First-principles data

## tetragonal AuHg2GaTe4 (I-42m)
PET-OMat-S (machine-learned potential) results
remark: without LO-TO splitting
highest phonon wavenumber at q = 0 (without LO–TO splitting): 173 cm⁻¹

## monoclinic ordered Sr0.5Ca0.5O2 (C2)
PET-OMat-S (machine-learned potential) results
remark: without LO-TO splitting
highest phonon wavenumber at q = 0 (without LO–TO splitting): 838 cm⁻¹

## hexagonal RbAuTe (P63/mmc)
PBEsol results
remark: without LO-TO splitting
highest phonon wavenumber at q = 0 (without LO–TO splitting): 118 cm⁻¹

## rhombohedral Cd3HgS2Se2 (R3m)
r2SCAN results
remark: without LO-TO splitting
highest phonon wavenumber at q = 0 (without LO–TO splitting): 284 cm⁻¹